DFT results

compound	symmetry	functional	volume of the conventional unit cell (Z = 2) [Å³]
MgMn2Al5	I4/mmm	PBEsol	240.0